Calculations on La5CoAl2 [No. 55] with DFT (r2SCAN) yield a distance to the convex hull of 73 meV per atom, a cohesion energy of 4.14 eV atom⁻¹, a DOS(E_F) of 0.91 per eV per atom, an unrenormalized Sommerfeld coefficient γ_0 of 17.20 mJ/(mol K²) and a ρ_calc of 5.60 g cm⁻³.

Calculations on La11Ag9Au4 [No. 65] with DFT (r2SCAN) yield a distance to the convex hull of 36 meV per atom, a cohesion energy of 3.90 eV atom⁻¹, a DOS(E_F) of 0.78 per eV per atom, an unrenormalized Sommerfeld coefficient γ_0 of 43.9 mJ/(mol K²), a ρ_calc of 8.48 g cm⁻³ and a DFT+SOC formation energy of -0.463 eV atom⁻¹.

Calculations on NbPd6Sn [No. 123] with DFT (r2SCAN) yield a distance to the convex hull of 21 meV per atom, a cohesion energy of 4.74 eV atom⁻¹, a DOS(E_F) of 0.51 per eV per atom, an unrenormalized Sommerfeld coefficient γ_0 of 9.60 mJ/(mol K²), a ρ_calc of 11.26 g cm⁻³ and a DFT+SOC formation energy of -0.447 eV atom⁻¹.

Calculations on Y2Ir3Rh [No. 166] with PBEsol+DMFT yield an electronic specific heat coefficient of 6.930 mJ/(mol K²).

Calculations on CoSn [No. 11] (using the AuSn cell parameters) with PBEsol+DMFT yield an electronic specific heat coefficient of 25.10 mJ/(mol K²).

Calculations on SrCuAs [No. 194] with DFT (PBEsol) yield a lowest zone-centre optic mode frequency (negative when imaginary) of 82.93 cm^-1, a directionally averaged linear coefficient of thermal expansion (CTE) at 300 K of 14.06 ppm/°C, a Grüneisen parameter at 300 K of 1.438, a constant-pressure heat capacity (Cp) at 300 K of 73.53 J/(mol K) and an absolute entropy at 298.15 K of 113.37 J/(mol K).

Calculations on TaV2Ge6 [No. 21] with PBEsol+DMFT yield an electronic specific heat coefficient of 18.360 mJ/(mol K²).

With DFT (r2SCAN), we obtain for Fe3Si (triiron silicide) [No. 225] a distance to the convex hull of 15 meV per atom, a cohesion energy of 4.87 eV atom⁻¹, a DOS(E_F) of 0.69 per eV per atom, an unrenormalized Sommerfeld coefficient γ_0 of 6.48 mJ/(mol K²) and a ρ_calc of 7.31 g cm⁻³. Experiment gives it a density of 7.24 g/cm³ (X-ray).

With PBEsol+DMFT, we obtain for SrCu3O4 [No. 65] (-0.5% axial strain in the [010] direction) an electronic specific heat coefficient of 25.232 mJ/(mol K²).

With DFT (r2SCAN), we obtain for RbCuC2 [No. 131] an entropy of lattice vibrations at 50 K of 27.6 J/(mol K), an entropy of lattice vibrations at 100 K of 57.2 J/(mol K), an entropy of lattice vibrations at 200 K of 100.0 J/(mol K), an entropy of lattice vibrations at 298 K of 130.4 J/(mol K), an entropy of lattice vibrations at 600 K of 190.0 J/(mol K) and an entropy of lattice vibrations at 1000 K of 236.8 J/(mol K).

Calculations on BaSrAu10 [Pmmm] with DFT (r2SCAN) yield a distance to the convex hull of 0.0 meV per atom, a cohesion energy of 3.66 eV atom⁻¹, a DOS(E_F) of 0.38 per eV per atom, an unrenormalized Sommerfeld coefficient γ_0 of 10.7 mJ/(mol K²), a ρ_calc of 13.95 g cm⁻³ and a DFT+SOC formation energy of -0.491 eV atom⁻¹.

Calculations on CsCl-type PdIn with DFT (r2SCAN) yield a directionally averaged linear coefficient of thermal expansion (CTE) at 300 K of 18.85 ppm/°C, a Grüneisen parameter at 300 K of 3.225, a constant-pressure heat capacity (Cp) at 300 K of 51.84 J/(mol K) and an absolute entropy at 298.15 K of 89.90 J/(mol K).

Calculations on PdPtAs4 [P21/c] with PET-OMAD-S (machine-learned potential) yield a directionally averaged linear coefficient of thermal expansion (CTE) at 300 K of 8.692 ppm/°C, a Grüneisen parameter at 300 K of 1.570, a constant-pressure heat capacity (Cp) at 300 K of 141.30 J/(mol K) and an absolute entropy at 298.15 K of 184.50 J/(mol K).

With DFT (r2SCAN), we obtain for CdIn2S4 (cadmium thioindate) [No. 227] an entropy of lattice vibrations at 50 K of 28.7 J/(mol K), an entropy of lattice vibrations at 100 K of 79.8 J/(mol K), an entropy of lattice vibrations at 200 K of 167.3 J/(mol K), an entropy of lattice vibrations at 298 K of 228.9 J/(mol K), an entropy of lattice vibrations at 600 K of 345.8 J/(mol K) and an entropy of lattice vibrations at 1000 K of 434.0 J/(mol K). Experimentally, it has a standard entropy of 242.1 J/(mol K) (spinel, 298 K, heat capacity integration).

Calculations on Ge(TeO3)2 [P21/c] with DFT (r2SCAN) yield a C_v(50 K) of 31.5 J/(mol K), a C_v(100 K) of 71.1 J/(mol K), a C_v(200 K) of 129.6 J/(mol K), a C_v(298 K) of 164.7 J/(mol K), a C_v(600 K) of 205.2 J/(mol K) and a C_v(1000 K) of 216.9 J/(mol K).

With PBEsol+DMFT, we obtain for AgCuSe2 [P21/c] an electronic specific heat coefficient of 3.216 mJ/(mol K²).

With DFT (r2SCAN), we obtain for Ni3In2Se2 shandite a distance to the convex hull of 27 meV per atom, a cohesion energy of 3.76 eV atom⁻¹, a DOS(E_F) of 0.53 per eV per atom, an unrenormalized Sommerfeld coefficient γ_0 of 8.75 mJ/(mol K²) and a ρ_calc of 7.80 g cm⁻³.

With PBEsol+DMFT, we obtain for MoCo4Pt [F-43m] (+1% biaxial strain in the (001) plane) an electronic specific heat coefficient of 52.608 mJ/(mol K²).

Calculations on Zr3MoAu2 [No. 123] with PBEsol+DMFT yield an electronic specific heat coefficient of 13.038 mJ/(mol K²).

With DFT (r2SCAN), we obtain for LiSr2Be(B2O5)(BO3) [No. 14] a C_v(50 K) of 39 J/(mol K), a C_v(100 K) of 99 J/(mol K), a C_v(200 K) of 177 J/(mol K), a C_v(298 K) of 231 J/(mol K), a C_v(600 K) of 314 J/(mol K) and a C_v(1000 K) of 348 J/(mol K).

Calculations on MnCoRhSi [No. 216] with DFT (r2SCAN) yield a distance to the convex hull of 21 meV per atom, a cohesion energy of 5.11 eV atom⁻¹, a DOS(E_F) of 0.23 per eV per atom, an unrenormalized Sommerfeld coefficient γ_0 of 2.16 mJ/(mol K²) and a ρ_calc of 8.35 g cm⁻³.

With DFT (r2SCAN), we obtain for Mg2Pt9Ga [No. 123] a distance to the convex hull of 7 meV per atom, a cohesion energy of 5.35 eV atom⁻¹, a DOS(E_F) of 0.79 per eV per atom, an unrenormalized Sommerfeld coefficient γ_0 of 22.3 mJ/(mol K²), a ρ_calc of 17.2 g cm⁻³ and a DFT+SOC formation energy of -0.537 eV atom⁻¹.

Calculations on La2O3 (lanthanum sesquioxide) [No. 167] with DFT (r2SCAN) yield an entropy of lattice vibrations at 50 K of 12.0 J/(mol K), an entropy of lattice vibrations at 100 K of 39.0 J/(mol K), an entropy of lattice vibrations at 200 K of 92.5 J/(mol K), an entropy of lattice vibrations at 298 K of 133.5 J/(mol K), an entropy of lattice vibrations at 600 K of 214.5 J/(mol K) and an entropy of lattice vibrations at 1000 K of 276.5 J/(mol K). Experiment gives La2O3 (hexagonal, P-3m1) a standard entropy of 127.3 J/(mol K) (298.15 K).

With DFT (r2SCAN), we obtain for Ca4SnS5 [No. 79] an entropy of lattice vibrations at 50 K of 24 J/(mol K), an entropy of lattice vibrations at 100 K of 93 J/(mol K), an entropy of lattice vibrations at 200 K of 222 J/(mol K), an entropy of lattice vibrations at 298 K of 311 J/(mol K), an entropy of lattice vibrations at 600 K of 479 J/(mol K) and an entropy of lattice vibrations at 1000 K of 605 J/(mol K).